DFT results

HSE06 predicts that triclinic Al2Ag2S2TeSe (P1) (P1-ordered, unlike-pair fraction 50%) has a calculated band gap of 0.49 eV.
B3LYP gives tetragonal calcium dicarbide (I4/mmm) a calculated band gap of 3.35 eV.
r2SCAN+rVV10 gives triclinic C15H12N6O3Zn (P-1) a calculated band gap of 2.99 eV.
HSE06 predicts that tetragonal FeMn2F8 (I-42m) has a calculated band gap of 0.00 eV.
r2SCAN-L gives trigonal ThLi2As2 (P-3m1) a calculated band gap of 1.33 eV.
mBEEF predicts that tetragonal AlIn6N7 (I4/mmm) has a calculated band gap of 0.37 eV.
r2SCAN predicts that the (001) surface plane of monoclinic CrWV3 (C2/m) (11.7 Å thick) has a calculated band gap of 0.00 eV.
HSE12 gives PdNiCuIn (I-4m2) a calculated band gap of 0.00 eV.
HSE03 predicts that trigonal Bi2SrBa2 (P-3m1) has a calculated band gap of 0.46 eV.
HSE06 predicts that monoclinic OsK2Br4Cl2 (C2/m) has a calculated band gap of 1.52 eV.
HSE06 predicts that ilmenite sodium metaniobate has a calculated band gap of 5.66 eV. In experiments on NaNbO3 (orthorhombic perovskite, Pbcm), the band gap is 3.45 eV.
HSE06 gives tetragonal MgY4Te5 (I4/m) a calculated band gap of 0.00 eV.
r2SCAN predicts that cubic Rh2HgS4 (Fd-3m) has a calculated band gap of 0.86 eV.
PBEsol+SOC gives hexagonal VHfP (P-62m) a calculated band gap of 0.00 eV.
HSE06 predicts that monoclinic Ag2CeCs2Te4 (C2/m) has a calculated band gap of 0.74 eV.
r2SCAN gives monoclinic ZnPt2Ba4 (Cm) a calculated band gap of 0.00 eV.